First-principles data

C<sub>4</sub>H<sub>7</sub>I<sub>2</sub>NTe<sub>2</sub> (Cc) (+3.6% axial strain in the [001] direction) was studied in HSE06 (remark: doubtful), where its CBM effective mass equals 1.81 m₀.

Cr<sub>3</sub>CsS<sub>5</sub> (C2/m) was studied in r²SCAN, where its distance between the nearest chromium and sulfur atoms equals 2.35 Å and its distance between the nearest cesium and sulfur atoms equals 3.40 Å.

Within r²SCAN, InTi<sub>2</sub>N MAX phase (absolute temperature 600 K) is found to have a median free path of the heat carriers of 14 nm, a κ-weighted median phonon speed of 3.0 km/s and a median lifetime of heat-carrying phonons of 5.7 ps.

Within r²SCAN, HfTiCo2W2 (Imm2) is found to have a formation energy per atom of 0.0 eV per atom.

GaZn<sub>4</sub>Ca<sub>2</sub>Si<sub>3</sub> (P-4m2) was studied in r²SCAN, where its interband contribution to ε<sub>2</sub> at 3 eV equals 26 and its interband contribution to ε<sub>2</sub> at 5 eV equals 6.8.

Within r²SCAN+rVV10, SnBeAg<sub>2</sub>Se<sub>4</sub> (I-4) is found to have a principal component of the electric field gradient at the selenium site of 26.3 ×10²¹ V/m² and a Se-site field-gradient asymmetry parameter of 0.29.

Cd<sub>4</sub>Au<sub>2</sub>Ag (R-3m) was studied in r²SCAN, where its distance between the nearest gold and cadmium atoms equals 2.77 Å and its distance between the nearest silver and cadmium atoms equals 2.90 Å.

Ag<sub>2</sub>NO<sub>3</sub>Cl (Pnma) was studied in r²SCAN, where its number of 4d electrons per silver atom in filled states equals 9.9, its occupied Ag 4d band center relative to the valence band maximum equals -1.82 eV, its number of 2p electrons per nitrogen atom in filled states equals 1.8, its occupied N 2p band center relative to the valence band maximum equals -8.89 eV, its number of 3p electrons per chlorine atom in filled states equals 5.6 and its occupied Cl 3p band center relative to the valence band maximum equals -3.17 eV.

A copper-on-zirconium antisite (Cu<sub>Zr</sub>) in ZrCu<sub>2</sub>Na<sub>2</sub>S<sub>4</sub> (C2/m) was studied in r²SCAN with HSE06 band edges, where its number of unpaired electrons per defect of charge -2 equals 1 and its number of unpaired electrons per defect of charge -3 equals 0.00.

Within r²SCAN+rVV10, ZnCdMg<sub>2</sub>Se<sub>4</sub> (I-42m) (absolute temperature 300 K) is found to have a force from third-order IFCs as % of that from second-order IFCs at classical thermal displacements of 22, a four-phonon percentage of the total scattering rate of heat-carrying phonons of 17 and a percentage contribution of tunneling to thermal conductivity of 1.

Ca2Ag2Ni7Au (Pm) was studied in MS-PBEl, where its calculated band-gap energy equals 0.0 eV.

Within r²SCAN+rVV10 with HSE06 band edges, the fluorine self-interstitial (F<sub>i</sub>) in SrSb<sub>2</sub>F<sub>12</sub> (P-1) is found to have a zero-phonon energy for electron capture at a centre of charge 0 of 3.16 eV, a Franck-Condon shift d<sub>FC</sub> for capture of an electron by a center of charge 0 of 2.29 eV, a ⟨ħω⟩ (e⁻ capture, initial q = 0) of 57 meV, a lower limit of the Huang-Rhys parameter for electron capture at q = 0 of 39.9 and a classical NMP barrier (e⁻ capture, initial charge state 0) of 0.08 eV.